When hole transport in wolframite-type scandium orthotantalate is calculated with r2SCAN + SOC, the Seebeck coefficient at 300 K and a carrier concentration of 1e+18 cm⁻³ is 743 μV K⁻¹, the Seebeck coefficient at 300 K and a carrier concentration of 1e+19 cm⁻³ is 545 μV K⁻¹, the Seebeck coefficient at 300 K and a carrier concentration of 1e+20 cm⁻³ is 349 μV K⁻¹ and the Seebeck coefficient at 300 K and a carrier concentration of 1e+21 cm⁻³ is 171 μV K⁻¹.
We ran HSE06 + SOC on hole transport in Li2O (dilithium oxide) in Fm-3m and found that its Seebeck coefficient at 300 K and a carrier concentration of 1e+18 cm⁻³ is 726 μV K⁻¹, its Seebeck coefficient at 300 K and a carrier concentration of 1e+19 cm⁻³ is 528 μV K⁻¹, its Seebeck coefficient at 300 K and a carrier concentration of 1e+20 cm⁻³ is 332 μV K⁻¹ and its Seebeck coefficient at 300 K and a carrier concentration of 1e+21 cm⁻³ is 152 μV K⁻¹.